Computed values

AgBS2 (space group I-42d) / PBEsol / cell volume 250.6 Å³ / number of atoms in the cell 16